According to HSE06 + SOC, p-type carriers in Ag₄P₂S₇ (C2/c) has a highest power factor normalised by the relaxation time at 300 K of 7.5 ×10¹⁰ W/(m K² s), a highest power factor normalised by the relaxation time at 600 K of 13 ×10¹⁰ W/(m K² s) and a highest power factor normalised by the relaxation time at 900 K of 16 ×10¹⁰ W/(m K² s).
According to r2SCAN + SOC, p-type carriers in AgTeO₃ (P2₁/m) has a highest power factor normalised by the relaxation time at 300 K of 12 ×10¹⁰ W/(m K² s), a highest power factor normalised by the relaxation time at 600 K of 15 ×10¹⁰ W/(m K² s) and a highest power factor normalised by the relaxation time at 900 K of 14 ×10¹⁰ W/(m K² s).
At the HSE06 + SOC level, holes in luzonite Ga3AlAs4 (P-43m) shows a highest power factor normalised by the relaxation time at 300 K of 8.1 ×10¹⁰ W/(m K² s), a highest power factor normalised by the relaxation time at 600 K of 30 ×10¹⁰ W/(m K² s) and a highest power factor normalised by the relaxation time at 900 K of 61 ×10¹⁰ W/(m K² s).
According to HSE06 + SOC, holes in LaBiF6 (Amm2) has a highest power factor normalised by the relaxation time at 300 K of 21 ×10¹⁰ W/(m K² s), a highest power factor normalised by the relaxation time at 600 K of 35 ×10¹⁰ W/(m K² s) and a highest power factor normalised by the relaxation time at 900 K of 41 ×10¹⁰ W/(m K² s).
According to r2SCAN + SOC, n-type carriers in Ba₂HfSe₄ (I4/mmm) (remark: The undoped crystal's own electrons and holes change the coefficient by 10 μV/K or more up to 10¹⁸ per cm³ at 900 K, and the second set's often at heavier doping and lower temperature too. Those values hang on the gap, and on giving electrons and holes the same relaxation time. r2SCAN usually makes a gap too narrow. HSE06 gives these bands a gap of 1.12 eV) has a highest power factor normalised by the relaxation time at 300 K of 6.9 ×10¹⁰ W/(m K² s), a highest power factor normalised by the relaxation time at 600 K of 13 ×10¹⁰ W/(m K² s) and a highest power factor normalised by the relaxation time at 900 K of 19 ×10¹⁰ W/(m K² s).
According to HSE06 + SOC, n-type carriers in Al₂GeSe (I4̄2d) has a (PF/τ)_max (300 K, abs(S) ≥ 100 μV/K) of 6.8 ×10¹⁰ W/(m K² s) and a (PF/τ)_max (900 K, abs(S) ≥ 100 μV/K) of 45 ×10¹⁰ W/(m K² s).
At the r2SCAN + SOC level, p-type carriers in Li₈N₂Se (I4₁md) (remark: The holes are so heavy that they may hop rather than move in bands, which the calculation assumes) shows a highest power factor normalised by the relaxation time at 300 K of 21 ×10¹⁰ W/(m K² s), a highest power factor normalised by the relaxation time at 600 K of 24 ×10¹⁰ W/(m K² s) and a highest power factor normalised by the relaxation time at 900 K of 23 ×10¹⁰ W/(m K² s).
At the HSE06 + SOC level, electrons in Ba3Al4O9 (P-1) shows a highest power factor normalised by the relaxation time at 300 K of 2.8 ×10¹⁰ W/(m K² s), a highest power factor normalised by the relaxation time at 600 K of 7.5 ×10¹⁰ W/(m K² s) and a highest power factor normalised by the relaxation time at 900 K of 13 ×10¹⁰ W/(m K² s).
At the r2SCAN + SOC level, n-type carriers in CuBe₂GaSe₄ (I4̄2m) shows a (PF/τ)_max (300 K, abs(S) ≥ 100 μV/K) of 8.1 ×10¹⁰ W/(m K² s) and a (PF/τ)_max (600 K, abs(S) ≥ 100 μV/K) of 26 ×10¹⁰ W/(m K² s).
According to r2SCAN + SOC, p-type carriers in hafnium selenite (P2₁/c) has a highest power factor normalised by the relaxation time at 300 K of 19 ×10¹⁰ W/(m K² s), a highest power factor normalised by the relaxation time at 600 K of 33 ×10¹⁰ W/(m K² s) and a highest power factor normalised by the relaxation time at 900 K of 35 ×10¹⁰ W/(m K² s).
According to r2SCAN + SOC, electrons in TaNb3V4O20 (Pm) has a highest power factor normalised by the relaxation time at 300 K of 6.7 ×10¹⁰ W/(m K² s), a highest power factor normalised by the relaxation time at 600 K of 16 ×10¹⁰ W/(m K² s) and a highest power factor normalised by the relaxation time at 900 K of 25 ×10¹⁰ W/(m K² s).
According to r2SCAN + SOC, n-type carriers in ScGaO₃ (P6₃/mmc) has a highest power factor normalised by the relaxation time at 300 K of 2.5 ×10¹⁰ W/(m K² s) and a highest power factor normalised by the relaxation time at 900 K of 14 ×10¹⁰ W/(m K² s).
According to HSE06 + SOC, p-type carriers in CdZnO₂ (P4̄m2) has a (PF/τ)_max (300 K, abs(S) ≥ 100 μV/K) of 13 ×10¹⁰ W/(m K² s).
At the HSE06 + SOC level, n-type carriers in RbAuBr₃ (C2/m) shows a highest power factor normalised by the relaxation time at 300 K of 11 ×10¹⁰ W/(m K² s), a highest power factor normalised by the relaxation time at 600 K of 19 ×10¹⁰ W/(m K² s) and a highest power factor normalised by the relaxation time at 900 K of 27 ×10¹⁰ W/(m K² s).
According to HSE06 + SOC, holes in zinc-blende MgSe (F-43m) has a highest power factor normalised by the relaxation time at 300 K of 11 ×10¹⁰ W/(m K² s), a highest power factor normalised by the relaxation time at 600 K of 36 ×10¹⁰ W/(m K² s) and a highest power factor normalised by the relaxation time at 900 K of 67 ×10¹⁰ W/(m K² s).
At the HSE06 + SOC level, holes in AlSiSe (R-3m) shows a highest power factor normalised by the relaxation time at 300 K of 6.8 ×10¹⁰ W/(m K² s), a highest power factor normalised by the relaxation time at 600 K of 21 ×10¹⁰ W/(m K² s) and a highest power factor normalised by the relaxation time at 900 K of 37 ×10¹⁰ W/(m K² s).
According to HSE06 + SOC, holes in Hg3BeS4 (I-42m) has a highest power factor normalised by the relaxation time at 300 K of 17 ×10¹⁰ W/(m K² s), a highest power factor normalised by the relaxation time at 600 K of 50 ×10¹⁰ W/(m K² s) and a highest power factor normalised by the relaxation time at 900 K of 76 ×10¹⁰ W/(m K² s).
At the r2SCAN + SOC level, holes in BaB2O4 (R3c) (remark: The holes are so heavy that they may hop rather than move in bands, which the calculation assumes) shows a highest power factor normalised by the relaxation time at 300 K of 4.9 ×10¹⁰ W/(m K² s), a highest power factor normalised by the relaxation time at 600 K of 3.8 ×10¹⁰ W/(m K² s) and a highest power factor normalised by the relaxation time at 900 K of 3.3 ×10¹⁰ W/(m K² s).
At the HSE06 + SOC level, holes in TaAs2 (C2/m) shows a highest power factor normalised by the relaxation time at 300 K of 13 ×10¹⁰ W/(m K² s), a highest power factor normalised by the relaxation time at 600 K of 26 ×10¹⁰ W/(m K² s) and a highest power factor normalised by the relaxation time at 900 K of 36 ×10¹⁰ W/(m K² s).
According to HSE06 + SOC, p-type carriers in delafossite CuRhO₂ (R3̄m) has a highest power factor normalised by the relaxation time at 300 K of 28 ×10¹⁰ W/(m K² s), a highest power factor normalised by the relaxation time at 600 K of 54 ×10¹⁰ W/(m K² s) and a highest power factor normalised by the relaxation time at 900 K of 73 ×10¹⁰ W/(m K² s).
At the r2SCAN + SOC level, n-type carriers in GaSiTe₃ (P3̄1m) (remark: The undoped crystal's own electrons and holes change the coefficient by 10 μV/K or more up to 10¹⁸ per cm³ at 300 K, up to 10¹⁹ at 600 K and up to 10²⁰ at 900 K, and the second set's often at heavier doping and lower temperature too. Those values hang on the gap, and on giving electrons and holes the same relaxation time. r2SCAN usually makes a gap too narrow. HSE06 gives these bands a gap of 0.42 eV) shows a highest power factor normalised by the relaxation time at 300 K of 9.9 ×10¹⁰ W/(m K² s), a highest power factor normalised by the relaxation time at 600 K of 28 ×10¹⁰ W/(m K² s) and a highest power factor normalised by the relaxation time at 900 K of 46 ×10¹⁰ W/(m K² s).
At the r2SCAN + SOC level, holes in C4H9NaO7 (P-1) (remark: The holes are so heavy that they may hop rather than move in bands, which the calculation assumes) shows a highest power factor normalised by the relaxation time at 300 K of 1.5 ×10¹⁰ W/(m K² s).
According to r2SCAN + SOC, electrons in BiGa3(BO3)4 (R32) has a highest power factor normalised by the relaxation time at 300 K of 12 ×10¹⁰ W/(m K² s), a highest power factor normalised by the relaxation time at 600 K of 17 ×10¹⁰ W/(m K² s) and a highest power factor normalised by the relaxation time at 900 K of 17 ×10¹⁰ W/(m K² s).
According to HSE06 + SOC, p-type carriers in KLiBeF₄ (P6₃) (remark: The holes are so heavy that they may hop rather than move in bands, which the calculation assumes) has a highest power factor normalised by the relaxation time at 300 K of 12 ×10¹⁰ W/(m K² s).
At the HSE06 + SOC level, p-type carriers in SbAs₃Se₆ (P2₁/m) shows a highest power factor normalised by the relaxation time at 300 K of 9.8 ×10¹⁰ W/(m K² s), a highest power factor normalised by the relaxation time at 600 K of 16 ×10¹⁰ W/(m K² s) and a highest power factor normalised by the relaxation time at 900 K of 22 ×10¹⁰ W/(m K² s).
At the HSE06 + SOC level, n-type carriers in rubidium difluorophosphate (Pnma) shows a highest power factor normalised by the relaxation time at 300 K of 3.1 ×10¹⁰ W/(m K² s), a highest power factor normalised by the relaxation time at 600 K of 8.5 ×10¹⁰ W/(m K² s) and a highest power factor normalised by the relaxation time at 900 K of 15 ×10¹⁰ W/(m K² s).
According to r2SCAN + SOC, holes in Cu2GaAlSe4 (I-4) (remark: The undoped crystal's own electrons and holes change the coefficient by 10 μV/K or more up to 10¹⁸ per cm³ at 900 K, and the second set's often at heavier doping and lower temperature too. Those values hang on the gap, and on giving electrons and holes the same relaxation time. r2SCAN usually makes a gap too narrow. HSE06 gives these bands a gap of 1.73 eV) has a highest power factor normalised by the relaxation time at 300 K of 14 ×10¹⁰ W/(m K² s), a highest power factor normalised by the relaxation time at 600 K of 41 ×10¹⁰ W/(m K² s) and a highest power factor normalised by the relaxation time at 900 K of 62 ×10¹⁰ W/(m K² s).
At the r2SCAN + SOC level, p-type carriers in Sr₂CdUO₆ (P2₁/c) shows a highest power factor normalised by the relaxation time at 300 K of 19 ×10¹⁰ W/(m K² s), a highest power factor normalised by the relaxation time at 600 K of 35 ×10¹⁰ W/(m K² s) and a highest power factor normalised by the relaxation time at 900 K of 39 ×10¹⁰ W/(m K² s).
According to HSE06 + SOC, p-type carriers in SrGa₂Sb₂O₇ (R32) has a highest power factor normalised by the relaxation time at 300 K of 7.5 ×10¹⁰ W/(m K² s), a highest power factor normalised by the relaxation time at 600 K of 20 ×10¹⁰ W/(m K² s) and a highest power factor normalised by the relaxation time at 900 K of 27 ×10¹⁰ W/(m K² s).
At the r2SCAN + SOC level, electrons in LiYGa4 (P-6m2) (remark: The undoped crystal's own electrons and holes change the coefficient by 10 μV/K or more up to 10²⁰ per cm³ at 300 K, up to 10²¹ at 600 K and up to 10²¹ at 900 K, and the second set's often at heavier doping and lower temperature too. Those values hang on the overlap, and on giving electrons and holes the same relaxation time. r2SCAN can close a real gap. HSE06 gives these bands no gap) shows a highest power factor normalised by the relaxation time at 300 K of 12 ×10¹⁰ W/(m K² s), a highest power factor normalised by the relaxation time at 600 K of 35 ×10¹⁰ W/(m K² s) and a highest power factor normalised by the relaxation time at 900 K of 57 ×10¹⁰ W/(m K² s).
According to r2SCAN + SOC, p-type carriers in tilasite (CaMg(AsO₄)F) (remark: The holes are so heavy that they may hop rather than move in bands, which the calculation assumes) has a highest power factor normalised by the relaxation time at 300 K of 13 ×10¹⁰ W/(m K² s), a highest power factor normalised by the relaxation time at 600 K of 21 ×10¹⁰ W/(m K² s) and a highest power factor normalised by the relaxation time at 900 K of 21 ×10¹⁰ W/(m K² s).
According to r2SCAN + SOC, p-type carriers in Rb₂SrP₂O₇ (C2/c) (remark: The holes are so heavy that they may hop rather than move in bands, which the calculation assumes) has a highest power factor normalised by the relaxation time at 300 K of 7.7 ×10¹⁰ W/(m K² s), a highest power factor normalised by the relaxation time at 600 K of 11 ×10¹⁰ W/(m K² s) and a highest power factor normalised by the relaxation time at 900 K of 10 ×10¹⁰ W/(m K² s).